Simulation summary

## Ge3N4 [P31c], Cr substituting for Ge (site 2 of 2), 1 in 12
DFT (PBEsol) results
total spin moment per cell: 2 μB

## TaB₂(101̄1) on a rhombohedral CuAlO₂(011̄2) substrate
r2SCAN+rVV10 results
shortest film–substrate distance: 1.55 Å
potential step due to the interface dipole: 0.60 eV